First-principles data

- orthorhombic SrCaPd4P4 [Cmmm]: LAK (remark: doubtful: it includes the strain energy of another functional's geometry) mixing energy relative to SrPd2P2 and CaPd2P2 in the I4/mmm structure 3.991 meV/atom